chalcopyrite ZnSnAs2, (101) face, half a plane of As termination above Zn, from the bulk band edges
functional: r2SCAN+rVV10
surface ionization energy: 4.75 eV

Ca5Se4S [Immm], (010) surface, ending in Ca5Se4S over Ca5Se4S, from the bulk band edges
functional: r2SCAN+rVV10
surface ionization energy: 4.93 eV

Pb2ZrTiO6 [I4mm], (110) face, Pb2O2 termination above ZrTiO4, from the bulk band edges
functional: DFT-r2SCAN
surface ionization energy: 5.05 eV

MgSeO4 [I-4], (100) surface, 5.4 Å film
functional: DFT-HSE06
surface ionization energy: 9.55 eV

SmFe3(BO3)4 [R32], (11-23) face, O (out of BO) termination above half a plane of B, Sm, half a plane of O, O, O, half a plane of Fe, BO, 2 O, half a plane of O and Fe, from the bulk band edges
functional: DFT-HSE06
remark: 4f levels left out
surface ionization energy: 7.76 eV

V3AsTe3 [P63/m], (10-10) face, Te termination above V, from the bulk band edges
functional: DFT-HSE06
surface ionization energy: 5.36 eV

Ge4TeSe3 [Pmn21], (100) face, Ge2Se2 termination above Ge2TeSe, from the bulk band edges
functional: DFT-HSE06
surface ionization energy: 4.59 eV

Cd4Te3S [Pmm2], (010) face, CdTe termination above CdTe and CdTe, from the bulk band edges
functional: r2SCAN+rVV10
surface ionization energy: 5.47 eV

TmN [Fm-3m], (110) face, TmN termination above TmN, from the bulk band edges
functional: DFT-HSE06
remark: 4f levels left out
surface ionization energy: 3.65 eV

HgCdSeS [R3m], (01-18) face, HgSe (out of HgCdSeS) termination above HgCdSeS, from the bulk band edges
functional: r2SCAN+rVV10
surface ionization energy: 5.78 eV

Ba2BiAlS5 [Cmc21], (010) surface, ending in S over S, from the bulk band edges
functional: DFT-HSE06
surface ionization energy: 6.64 eV

AgInO(SO4) [C2/c], (110) face, O termination above AgOS, from the bulk band edges
functional: DFT-r2SCAN
surface ionization energy: 7.24 eV

InGa2Cl7 [Pna21], (001) surface, ending in Cl over Cl, from the bulk band edges
functional: r2SCAN+rVV10
surface ionization energy: 7.53 eV

B-type AlP3O9 [P21/c], (011) surface, ending in AlO3 over P, from the bulk band edges
functional: DFT-HSE06
surface ionization energy: 9.48 eV

Cs3CoCl5 [I4/mcm], (110) face, Cs2Cl2 termination above Cs, from the bulk band edges
functional: r2SCAN+U+rVV10
surface ionization energy: 6.30 eV

BaF3 [Pmmn], (010) surface, ending in F over BaF, from the bulk band edges
functional: DFT-HSE06
surface ionization energy: 9.28 eV

YMg2SbO6 [C2/m], (010) face
functional: DFT-r2SCAN
surface ionization energy: 6.25 eV

CsNdTe2 [R-3m], (10-14) face, Te termination above CsNd, from the bulk band edges
functional: DFT-HSE06
remark: 4f levels left out
surface ionization energy: 4.71 eV

Y(SO4)(OH) [P21/c], (100) face, OH termination above O and O, from the bulk band edges
functional: DFT-HSE06
surface ionization energy: 8.75 eV

NaBS2 [R-3c], (11-20) face, Na (out of Na2S) termination above NaS (out of Na2S) and S, from the bulk band edges
functional: DFT-r2SCAN
surface ionization energy: 4.53 eV

Ag2MgGeTe4 [I-42m], (001) face
functional: r2SCAN+rVV10
surface ionization energy: 5.18 eV

Ag2SiTe3 [Cc], (010) face, 19.9 Å thick film
functional: DFT-HSE06
surface ionization energy: 5.47 eV

KAg3Ru2(SO4)6 [P-1], (2-10) face
functional: DFT-r2SCAN
surface ionization energy: 7.02 eV

Be2SeS [I-42d], (103) face, half a plane of Be termination above Se, from the bulk band edges
functional: DFT-HSE06
surface ionization energy: 6.82 eV

HfTeSe4 [P2/m], 2D slab, 1 monolayer
functional: LAK
surface ionization energy: 5.67 eV

CdHg2STe2 [Imm2], (100) face, 8.9 Å thick film
functional: HISS+SOC
surface ionization energy: 5.71 eV

SrCu2S2 [Pnma], (210) face, S termination above S and Sr, from the bulk band edges
functional: DFT-r2SCAN
surface ionization energy: 4.52 eV

MgSi2B12 [Pnma], (101) face, B termination above SiB3, Mg, 2 B, 2 B, B, SiB3, Mg, 3 B, Si, B, 2 B, 2 B, 3 B and Si, from the bulk band edges
functional: DFT-r2SCAN
surface ionization energy: 5.05 eV

Rb2In2As2O [C2/m], (010) face, 6.4 Å thick film
functional: DFT-HSE06
surface ionization energy: 4.35 eV

Cu2ZnSiTe2Se2 [Fmm2], (100) face, half a plane of Cu termination above Se, from the bulk band edges
functional: DFT-HSE06
surface ionization energy: 5.39 eV

SiBiTe3 [P-31m], 2D slab, 1 monolayer
functional: rVV10
surface ionization energy: 5.47 eV

CaTiO3 [Cmcm], (110) surface, ending in 2 O over O, from the bulk band edges
functional: DFT-r2SCAN
surface ionization energy: 6.58 eV